First-principles data

Compound	Symmetry	Theory	Result
LaGdN2	R-3m	r2SCAN	cell volume (hexagonal axes, 12 atoms) 203.8 Å³
Hg8N4I3Cl	P-3m1	PET-OMat-S (machine-learned potential)	conventional cell volume 470.8 Å³; number of formula units Z 1
BaCu	P6_3/mmc	PBE	unit cell volume (Z = 4) 291.7 Å³
ScGaN2	P4/mmm	PBEsol	volume of the unit cell 41.86 Å³; number of atoms in the cell 4; volume per atom 10.47 Å³
Mo5O14F2	Cm	r2SCAN+rVV10	unit-cell volume (42 atoms) 518.7 Å³; volume per atom 12.35 Å³
GeSi2N4	Pm	GFN1-xTB (tight binding)	cell volume V (14 atoms) 165.4 Å³
BaZn	R-3m	optB86b-vdW	cell volume V (hexagonal axes, Z = 6) 450.5 Å³
La3Al5SnO14	P321	r2SCAN	unit cell volume 292.7 Å³; number of formula units Z 1
CdPt2Si2	C2/m	PET-OMAD-S (machine-learned potential)	conventional cell volume (10 atoms) 166.8 Å³
hexagonal titanium diboride	-	WC	volume of the conventional unit cell (Z = 1) 25.47 Å³
La2NiPt3Ga4	P-4m2	r2SCAN	cell volume V 191.1 Å³; number of atoms in the cell 10
LaZr2Zn6	P6/mmm	PBE	unit cell volume (9 atoms) 174.2 Å³
Bi2GeO5	Cmc2_1	r2SCAN+rVV10	unit cell volume (Z = 4) 458.7 Å³
TlGaSeTe	P-6m2	PBE+D3(BJ)	volume of the conventional unit cell 242.8 Å³; number of formula units Z 2
Sr2SmMgN3	P21	r2SCAN	unit cell volume (14 atoms) 249.6 Å³
ordered Sc0.5Al0.5N	Cmmm	LDA	cell volume V 199.3 Å³; number of atoms in the cell 16
YCr2O6	P-31m	PET-OMat-S (machine-learned potential)	unit-cell volume 106.0 Å³; number of atoms in the cell 9; volume per atom 11.78 Å³
TaCr3Al2C2	P3m1	SevenNet-l3i5 (machine-learned potential)	volume of the conventional unit cell 97.15 Å³; number of formula units Z 1
NbReO6	P1	r2SCAN+U	volume of the conventional unit cell (Z = 1) 111.7 Å³; volume per atom 13.96 Å³
Zr2BSb	P63/mmc	r2SCAN+rVV10	cell volume 152.4 Å³; number of formula units Z 2
ordered Sn0.5Ge0.5O2	I-4m2	PET-OMAD-S (machine-learned potential)	unit cell volume (12 atoms) 145.7 Å³
NiCuP	F-43m	r2SCAN	volume of the conventional unit cell 150.2 Å³; number of formula units Z 4
CsCl-type ruthenium monosilicide	-	optB88-vdW	unit cell volume (2 atoms) 25.79 Å³
2H-tungsten(IV) telluride	P6_3/mmc	rev-vdW-DF2	unit-cell volume (Z = 2) 152.8 Å³